Computed values

crystal; space group; theory; remark; E_form [eV atom⁻¹]
AgAl₆RhRu₂; Amm2, orthorhombic; BEEF-vdW; doubtful: it includes the strain energy of another functional's geometry; -0.56
C₁₈H₁₀BrFNNiS₁₀; P1, triclinic; r2SCAN+rVV10; -; 0.03
BeS₅Zn₄; R3m, rhombohedral; r²SCAN; -; -1.02
Sc3TaN4; Cmmm; optB88-vdW; -; -2.02
B₄VY; P6/mmm, hexagonal; HSE06; doubtful: it includes the strain energy of another functional's geometry; -0.73
Al₂KO₆Ta; R3̄, rhombohedral; RPA@r2SCAN; -; -2.86
Ba₁₆CuGa₄N₁₆Zn₃; Imm2, orthorhombic; optB86b-vdW; -; -0.61
LuO₈Ta₂Y; P2, monoclinic; GGA-PBEsol; -; -3.32
C₃F; R3̄m, rhombohedral; rev-vdW-DF2; -; -0.43
Hg₇S₃SeTe₃; R3m, rhombohedral; GGA-PBEsol; -; -0.14
GaNaNpO₅; C2/c, monoclinic; r2SCAN+U; -; -2.51
CuPt; Pmma, orthorhombic; rev-vdW-DF2; doubtful: it includes the strain energy of another functional's geometry; -0.10